Calculated properties

intermetallic LaHg3 (No. 194) was studied in DFT (r2SCAN), where its unit cell volume (Z = 2) equals 207.6 Å³ and its volume per atom equals 25.95 Å³.
MoRuGa6 (Cmmm) was studied in DFT (r2SCAN), where its unit cell volume (Z = 4) equals 592.6 Å³ and its volume per atom equals 18.52 Å³.
Within DFT (PBEsol), the gallium aluminum phosphide GaAl5P6 (No. 115) is found to have a conventional cell volume of 244.9 Å³, a number of atoms in the cell of 12 and a volume per atom of 20.41 Å³.
Within DFT (r2SCAN), the strontium palladium tin arsenide Sr2Pd6SnAs (No. 166) is found to have a volume of the conventional unit cell (hexagonal axes, Z = 3) of 669.9 Å³.
Within DFT (r2SCAN), LaAlSi2 (P-3m1) is found to have a cell volume of 173.9 Å³, a number of atoms in the cell of 8 and a volume per atom of 21.74 Å³.
the strontium copper silicide SrCuSi (No. 109) was studied in AM05, where its cell volume V equals 259.4 Å³ and its number of atoms in the cell equals 12.
Within SevenNet-l3i5 (machine-learned potential), intermetallic Y4ZrScZn6 (No. 12) is found to have a cell volume of 517.4 Å³, a number of atoms in the cell of 24 and a volume per atom of 21.56 Å³.
PbCd3Se3S (No. 8) was studied in DFT (r2SCAN), where its unit cell volume equals 461.8 Å³ and its number of formula units Z equals 2.
intermetallic RuRh5 (No. 65) was studied in DFT (r2SCAN), where its volume of the conventional unit cell (12 atoms) equals 164.2 Å³ and its volume per atom equals 13.68 Å³.
Within DFT (r2SCAN), Tl2ZnB2O5 (No. 15) is found to have a conventional cell volume (Z = 4) of 610.8 Å³ and a volume per atom of 15.27 Å³.
Within B3LYP, the sodium vanadium iodide NaVI3 (No. 194) (remark: not the ground state) is found to have a volume of the unit cell (Z = 2) of 407.6 Å³.
the calcium iron zinc phosphide CaFeZnP (No. 129) was studied in DFT (r2SCAN), where its volume of the conventional unit cell equals 150.7 Å³ and its number of atoms in the cell equals 8.
Within rev-vdW-DF2, the zirconium tantalum tin sulfide ZrTaSn2S8 (No. 10) is found to have a conventional cell volume of 269.5 Å³ and a number of formula units Z of 1.
CdP4 (P21/c) was studied in rVV10, where its unit cell volume equals 213.7 Å³, its number of formula units Z equals 2 and its volume per atom equals 21.37 Å³.
the barium strontium hafnium sulfide BaSrHf2S6 (No. 187) was studied in MACE-MPA-0 (machine-learned potential), where its cell volume V equals 256.1 Å³ and its number of atoms in the cell equals 10.
Within DFT (PBEsol), rhombohedral CsGeI3 (remark: doubtful: the k-mesh, or the interpolation on it, may be too coarse) is found to have a volume of the conventional unit cell (hexagonal axes, Z = 3) of 622.4 Å³.
Within HSEsol, zircon-type LuPO4 (I41/amd) is found to have a unit cell volume (Z = 4) of 270.5 Å³ and a volume per atom of 11.27 Å³.
Ba2Sr2GeTe2 (Fdd2) was studied in r2SCAN+rVV10, where its cell volume (Z = 8) equals 2049 Å³ and its volume per atom equals 36.59 Å³.
Within DFT (PBEsol), the cadmium telluride CdTe is found to have a cell volume V (Z = 4) of 274.8 Å³.
BF2 (No. 14) was studied in rev-vdW-DF2 (remark: doubtful: two programs disagree under rev-vdW-DF2), where its cell volume V equals 155.8 Å³ and its number of formula units Z equals 4.
Within DFT (PBE), Zn3S2Se (No. 8) is found to have a volume of the conventional unit cell (Z = 4) of 511.4 Å³ and a volume per atom of 21.31 Å³.
intermetallic NaBi (No. 123) was studied in r2SCAN+rVV10, where its conventional cell volume (2 atoms) equals 55.28 Å³.
the magnesium indium carbide Mg3InC (No. 221) was studied in PBEsol+SOC, where its unit cell volume equals 88.32 Å³ and its number of atoms in the cell equals 5.
Within hybrid DFT (HSE06), TaCrSiC3 (P3m1) is found to have a volume of the conventional unit cell of 71.97 Å³ and a number of atoms in the cell of 6.
Within PBE+D3, MgZnPI (No. 156) is found to have a conventional cell volume of 113.6 Å³ and a number of formula units Z of 1.
LiHTaNbO6 (No. 146) was studied in DFT (PBE), where its volume of the unit cell (hexagonal axes) equals 296.0 Å³ and its number of formula units Z equals 3.
the lithium iron platinum oxide LiFe3Pt2O9 (No. 193) was studied in r2SCAN+U, where its unit cell volume equals 324.9 Å³ and its number of formula units Z equals 2.
the strontium calcium sulfide SrCaS4 (No. 125) was studied in hybrid DFT (HSE06), where its unit cell volume (12 atoms) equals 269.0 Å³.
Within PET-OMat-S (machine-learned potential), the hafnium titanium gallium antimonide HfTiGa2Sb2 (No. 74) is found to have a unit cell volume of 495.5 Å³ and a number of formula units Z of 4.
Within MACE-MPA-0 (machine-learned potential), K2RuO2Cl4 (I4/mmm) is found to have a cell volume V (18 atoms) of 503.5 Å³.
MgCdZn2O4 (Cm) was studied in DFT (PBEsol), where its unit cell volume equals 206.1 Å³ and its number of atoms in the cell equals 16.
Within DFT (r2SCAN), NbFeRu2 (P4/mmm) is found to have a unit cell volume of 58.36 Å³ and a number of formula units Z of 1.